According to r²SCAN, KBiF₆ (potassium hexafluorobismuthate) (P4₂/mcm, tetragonal) (remark: has imaginary modes) has a largest imaginary phonon frequency of -31 cm-1, a phonon cutoff frequency of 592 cm-1 and a maximum longitudinal phonon frequency at the Gamma point of 592 cm-1.
At the GGA-PBEsol level, MoNi₅ (Cmmm, orthorhombic) shows a DOS near E_F (about ±0.2 eV) of 0.909 states/eV per atom, a G_VRH of 106.9 GPa, an aggregate Young's modulus Y (VRH) of 279.8 GPa, a polycrystalline Poisson's ratio ν (Hill average) of 0.309, a polycrystalline longitudinal sound velocity of 6.312 km s⁻¹ and a transverse sound velocity v_t of the polycrystalline aggregate of 3.318 km s⁻¹.